First-principles data

1. PON [C2/c]: r2SCAN volume 10.3 Å³/atom
2. Ag2AlGaTe4 [I-4]: PBEsol volume 29.9 Å³/atom